Calculated properties

When the (001) surface of CaPbO3 (Pnma) (8.5 Å film) is calculated with DFT-HSE06, the surface energy is 1.0 J/m^2.